Simulation summary

melt-quenched amorphous In2O3–ZnO–HfO2 (42.9 mol% In2O3, 30 mol% ZnO, 27.1 mol% HfO2)
functional: r2SCAN+rVV10
remark: a learned potential made the glass
mass per unit volume: 7.263 g/cm³
elastic modulus (E): 105.346 GPa
cation coordination number (mean): 5.475
average distance between bonded atoms: 2.123 Å
formation energy E_f: -2.172 eV/atom

Co4B3 [Pnma]
functional: DFT-r2SCAN
cell volume per atom: 8.1 Å^3/atom

PtSiSb [Pbca]
functional: DFT-r2SCAN
bulk modulus: 135 GPa

CuHTe [P-1]
functional: r2SCAN+rVV10
abs(C_Q) for H: 0.221 MHz
position of the highest-frequency peak in the hydrogen NQR spectrum: 0.166 MHz
principal component of the electric field gradient at the tellurium site: 32.0 ×10²¹ V/m²
η_Q(Te): 0.09